We ran r2SCAN+rVV10 with HSE06 band edges on Sm incorporated on the Ba sublattice in Ba$_{4}$TiSb$_{4}$ (P4$_{2}$/nmc) and found that its number of unpaired non-4f electrons (q = +1) is 0.00 and its number of unpaired non-4f electrons (q = 0) is 1.
When Nd incorporated on the Li sublattice in LiGaSi$_{2}$O$_{6}$ clinopyroxene (C2/c) is calculated with r2SCAN with HSE06 band edges (remark: further charges may be stable; The perfect crystal gains by a distortion that a defect or a carrier set off in another calculation, so it is probably unstable at 0 K, and these numbers are for the undistorted form), the number of unpaired non-4f electrons (q = +2) is 0.00 and the number of unpaired non-4f electrons (q = +1) is 1.
We ran r2SCAN with HSE06 band edges on Sm incorporated on the In sublattice in Ba$_{2}$InO$_{3}$F (P4/nmm) and found that its number of unpaired non-4f electrons (q = +1) is 1 and its number of unpaired non-4f electrons (q = 0) is 0.00.